First-principles data

PBEsol with the coupling to phonons predicts that Ti5ON4 (R-3m) has a Sommerfeld coefficient γ of 23.38 mJ/(mol K²).
PBEsol with the coupling to phonons gives AcPd2Si2 (C2/c) a Sommerfeld coefficient γ of 8.58 mJ/(mol K²).